| Compound | Space group | Functional | Unit-cell volume (24 atoms) [Å³] | Volume per atom [Å³] |
|---|---|---|---|---|
| AlInBSb<sub>3</sub> | #8 | PBEsol | 638.5 | 26.60 |